Simulation summary

compound & space group & system & theory & resistivity at 600 K by DMFT [μΩ cm] \\
\hline
Fe5Ga2Si (iron gallium silicide) & C2/m, monoclinic & double counting: fixed, bands: r2scan, kelvin: 600 & r²SCAN+DMFT at 600 K with a fixed double counting, paramagnetic, with an assumed rate for phonons & 117 \\